Simulation summary

formula, space group, system, functional, remark, result
orthorhombic CCeFN2, Cmcm, -, DFT (r2SCAN), -, occupation n_5d per Ce atom 1.1; mean energy of the filled cerium 5d states measured from the valence band edge -5.78 eV; occupation n_4f per Ce atom 1.2; mean energy of the filled cerium 4f states measured from the valence band edge -0.27 eV; occupation n_2p per C atom 1.9; mean energy of the filled carbon 2p states measured from the valence band edge -6.76 eV
tetragonal intermetallic Hf2NbIr, P4/mmm, -, DFT (r2SCAN), -, Hf 5d PDOS at E_F (states/eV/Hf atom) 0.77; Nb 4d PDOS at E_F (states/eV/Nb atom) 1.08; Ir 5d PDOS at E_F (states/eV/Ir atom) 0.61
cubic HoAuSn(100) on top of orthorhombic SrZnO2(101), -, -, r2SCAN+rVV10 with HSE06 band edges, 4f levels left out, hole barrier from HoAuSn into SrZnO2 3.41 eV; electron barrier from SrZnO2 into HoAuSn -0.409 eV
cubic intermetallic MgZr6Zn23, Fm-3m, -, DFT (r2SCAN), -, free-carrier plasma energy without interband screening 2.45 eV; ħω of the lowest plasmon 14.45 eV; opaque-surface solar absorptance α_sol 44 %; visible light transmission (VLT) through a 10 nm film 25 %; absorptive part ε_2 of the interband dielectric function averaged from 800 to 2500 nm 40
scheelite-type YVO4, I41/a, -, DFT (PBEsol), -, lowest zone-center optical phonon frequency (negative if imaginary) 148.3 1/cm
Ag3InGa2, Pmmn, -, DFT (r2SCAN), -, Ga quadrupolar coupling magnitude 21.1 MHz; max. NQR freq. (Ga) 11.4 MHz
Rh, Fm-3m, -, DFT (r2SCAN), -, λ at the reflectance dip 410 nm; reflectance at the dip 74 %
monoclinic Y2Mo4O15 (yttrium molybdenum oxide), P2_1/c, 300 K, DFT (r2SCAN), -, frequency below which phonons contribute 50% of κ_L in 100 nm grains 42 1/cm
hexagonal intermetallic Mg3IrPt2In3, P-62m, -, DFT (r2SCAN), -, real relative permittivity (n² − k²) at 633 nm -13; ε_2 at 633 nm 15
orthorhombic B4C4Nb7, Immm, -, DFT (r2SCAN), -, per-axis rms displacement of Nb atoms from equilibrium at 0 K 0.030 Å; per-axis rms displacement of B atoms from equilibrium at 0 K 0.053 Å; per-axis rms displacement of C atoms from equilibrium at 0 K 0.050 Å
trigonal Sr3Fe2NbO9 (strontium iron niobium oxide), P-3m1, -, r2SCAN+U, -, σ_abs/V for a small spherical nanoparticle in water at λ = 400–700 nm 5.1 μm²/μm³; σ_abs/V for a small spherical nanoparticle in water at λ = 700–1350 nm 10 μm²/μm³
orthorhombic Sc2Pt3Si2 (scandium platinum silicide), Pbam, -, HSE06+SOC, -, Seebeck coefficient α at 300 K without doping 16 uV/K; Seebeck coefficient α at 600 K without doping 22 uV/K; Seebeck coefficient α at 900 K without doping 21 uV/K
2D heterostructure BiTeBr/MgAl2S4, -, -, r2SCAN+rVV10, -, interlayer binding energy 10.5 meV/Å^2; separation between the two sheets 3.39 Å; interface dipole potential step 0.0311 eV
tetragonal Ba3Ga2O6 (barium gallium oxide), I4/mmm, -, DFT (r2SCAN), -, ∂E_g/∂p 34.0 meV/GPa; computed derivative of the band gap with respect to ln V -3.64 eV; computed logarithmic volume derivative of the minimum direct bandgap -3.79 eV; B 107 GPa
interface between VCoSi and AlN(10-10), -, -, r2SCAN with HSE06 band edges, this method failed its lab check, Schottky barrier height for electrons 2.52 eV; Schottky barrier height for holes 3.09 eV
Cu3ZnMn4O12, Im-3, -, r2SCAN+U, -, nearest-neighbour Mn–O distance 1.89 Å; nearest-neighbour Cu–O distance 1.93 Å; nearest-neighbour Zn–O distance 2.50 Å
monoclinic CaCl2Co4O12Te4, C2/c, -, r2SCAN+U+rVV10, -, net magnetic moment μ 0.00 Bohr magnetons per atom
In7GaP8, F-43m, "C on P's site, site 16e at 0.88 0.88 0.88, in the growth that favours it most", r2SCAN+rVV10 with HSE06 band edges, -, energy of defect formation with the Fermi level at the gap centre 2.24 eV
chalcopyrite-type LiN2P (102) surface, -, -, DFT (r2SCAN), -, surface formation energy 2.46 J/m2
CaBe2Ge2-type Ir2PrSi2 (104) surface, -, -, DFT (r2SCAN), -, surface formation energy 1.74 J/m2
Y2Pt3InSi4, P-4m2, -, DFT (r2SCAN), -, real relative permittivity (n² − k²) at 633 nm 3.5; ε_2 at 633 nm 15
orthorhombic RbEr2Cu3S5 (rubidium erbium copper sulfide), Cmcm, "(001) facet, outermost layer RbCuS, subsurface S, from the bulk band edges", hybrid DFT (HSE06), 4f levels left out, surface IP 4.46 eV
orthorhombic Ba2GeSe4, Ama2, -, r2SCAN+rVV10, -, net magnetic moment μ 0.00 Bohr magnetons per atom
Zr6Al7, R-3m, -, DFT (r2SCAN), -, product of resistivity and electron mean free path along the least favourable axis 30.3 ×10⁻¹⁶ Ω m²
orthorhombic intermetallic Mg3Sn5, Cmmm, -, DFT (r2SCAN), -, V/N 24.6 Å³ per atom
orthorhombic AlCrS3 (aluminum chromium sulfide), Pnma, 600 K, DFT (r2SCAN), -, frequency below which phonons contribute 50% of κ_L 69 1/cm; frequency below which phonons contribute 90% of κ_L 152 1/cm
triclinic V5W3O20 (vanadium tungsten oxide), P1, -, r2SCAN+U, -, net magnetic moment μ 0.11 Bohr magnetons per atom
BiCdInCl6, P-31c, -, hybrid DFT (HSE06), -, computed direct gap E_g^dir 3.67 eV; computed band gap with SOC 2.49 eV; computed minimum direct band gap with spin-orbit coupling 2.56 eV
orthorhombic Br2PSe4Tl5, Amm2, -, r2SCAN+rVV10, -, energy above the convex hull 44 meV per atom; cohesive energy per atom 2.97 eV/atom; theoretical density 6.66 g/cm³; formation energy per atom including spin-orbit coupling -0.481 eV/atom
tetragonal Fe4Al3Ge (iron aluminum germanide), P4/mmm, "(100) facet, outermost layer Al3Ge, subsurface 4 Fe", DFT (r2SCAN), -, vacuum work function 3.83 eV
orthorhombic Pd7AuGe (palladium gold germanide), Imm2, -, DFT (PBEsol), -, computed band gap E_g 0.00 eV
UIrPt4, F-43m, -, DFT (r2SCAN), -, DOS at the Fermi level (SOC included) 1.01 per eV per atom